Computed values

Within HSE06 hybrid DFT, Fe substituting for Ge in beta-MoGe2 (I4/mmm) (1-in-18 replacement) is found to have a mean density of states in a window of roughly ±0.4 eV centred on EF of 0.201 states/eV per atom, a spin polarisation in the vicinity of the Fermi level of 9.48 %, a net spin magnetisation per cell of 4.889 Bohr magnetons and a largest local spin magnetic moment μ_spin of 3.630 Bohr magnetons.